orthorhombic Pt2Nb3Hf3 in Pmm2, -3% uniaxial strain along [010]; r²SCAN; volume: 18 Å³ per atom